With r2SCAN+U, we obtain for Pb2V3O9 in P1 a cell volume V (Z = 2) of 381.9 Å³.
With PBE, we obtain for PtSe in Fm-3m a volume of the conventional unit cell of 149.4 Å³, a number of formula units Z of 4 and a volume per atom of 18.67 Å³.
With MS2, we obtain for Cu2BaGeS4 in P3121 a unit-cell volume (24 atoms) of 516.5 Å³ and a volume per atom of 21.52 Å³.
With r2SCAN+rVV10, we obtain for BaLi2S2 in I4/mmm a unit cell volume (Z = 2) of 200.4 Å³.
With PBEsol, we obtain for NaScZn4As4 in P2/m a unit cell volume of 190.8 Å³ and a number of formula units Z of 1.
With BEEF-vdW, we obtain for Ge3SiC6 in R3m a unit-cell volume (hexagonal axes) of 334.5 Å³, a number of formula units Z of 3 and a volume per atom of 11.15 Å³.
Calculations on ordered Zr0.5Ti0.5Si in Pmn21 with LDA yield a volume of the conventional unit cell (8 atoms) of 125.1 Å³ and a volume per atom of 15.64 Å³.
Calculations on lanthanum lutetium oxide in P3m1 with PBE yield a volume of the conventional unit cell (Z = 1) of 74.65 Å³ and a volume per atom of 14.93 Å³.
With HSE06, we obtain for YVO4 in I41/amd a cell volume of 317.8 Å³, a number of formula units Z of 4 and a volume per atom of 13.24 Å³.
Calculations on B4BiAsSb2 in Amm2 with PET-OMat-S (machine-learned potential) yield a conventional cell volume of 286.7 Å³ and a number of formula units Z of 2.
With r2SCAN, we obtain for ordered Sr0.5Ca1.5Ag3Ge in R3m a unit cell volume (hexagonal axes) of 813.8 Å³ and a number of atoms in the cell of 36.
With PET-OMAD-S (machine-learned potential), we obtain for AgPdZr in I4mm a unit cell volume (Z = 2) of 104.8 Å³.